Simulation summary

| Crystal | Symmetry | Theory | Result |
|---|---|---|---|
| Bi13Se2 | P-3m1 | r2SCAN+rVV10 | volume of the unit cell 506.7 Å³; number of atoms in the cell 15 |
| Pb4SnS5 | I4/m | DFT (PBEsol) | volume of the unit cell (20 atoms) 506.3 Å³ |